CdTe (No. 216), vacancy-assisted diffusion of substitutional Cl on Te sites, zinc-blende, q=+3 by r2SCAN meta-GGA (remark: The guest and the vacancy have formal charges of one sign, so they may repel, and be kept together only by the definition; The lowest form's or the saddle's largest moves, in the smaller cell and then in HSE06, add up to over 0.8 Å, so HSE06's value is less sure) -> barrier to long-range migration in three dimensions 1.09 eV, highest saddle-point energy for solute jumps 0.51 eV
Nb<sub>2</sub>V<sub>3</sub>Mo<sub>2</sub> (No. 166) by HSE12s (remark: doubtful: this method may have relaxed the cell to another structure than the given one) -> cell volume per atom 15.0 A^3/atom
SrScPd<sub>2</sub>Al (No. 119) by r2SCAN meta-GGA -> interband contribution to ε<sub>2</sub> at 3 eV 9.5, interband contribution to ε<sub>2</sub> at 5 eV 6.1
ZnCrP2O7 (P-1) by r2SCAN+U -> bulk modulus B<sub>0</sub> 122 GPa
CaPu<sub>2</sub>Br<sub>6</sub> (No. 12) by r2SCAN+rVV10 -> cell volume per atom 32.0 A^3/atom
matlockite-type BaClF (P4/nmm) by r2SCAN meta-GGA -> energy above the hull (EAH) 0.0 meV/atom, atomisation energy per atom 5.04 eV/atom, ρ 4.53 g cm⁻³; vs measured: density 4.51 g/cm³ (tetragonal, 291 K)
Cu<sub>3</sub>SbTe<sub>4</sub> (No. 31) by r2SCAN+rVV10 -> band center ε_5s − E<sub>F</sub> of occupied Te states -11.81 eV, n(Te 5p) per atom summed over filled states 4.5, band center ε_5p − E<sub>F</sub> of occupied Te states -3.41 eV
SrCa<sub>2</sub>WO<sub>6</sub> (No. 146) by r2SCAN meta-GGA -> V<sub>zz</sub> at the Sr nucleus 5.46 ×10²¹ V/m², EFG asymmetry parameter η at the Sr site 0.00, Sr quadrupolar coupling constant C<sub>Q</sub> (absolute value) 40.2 MHz, maximum strontium nuclear quadrupole resonance (NQR) frequency 6.71 MHz, V<sub>zz</sub> at the W nucleus 2.33 ×10²¹ V/m², EFG asymmetry parameter η at the W site 0.00